CoS (P4/nmm) was studied in rVV10, where its unit-cell volume equals 65.10 Å³ and its number of atoms in the cell equals 4. sodium gallium chloride (NaGaCl4) (P2_12_12_1, orthorhombic) was studied in r2SCAN+rVV10, where its unit-cell volume equals 596.4 Å³ and its number of atoms in the cell equals 24.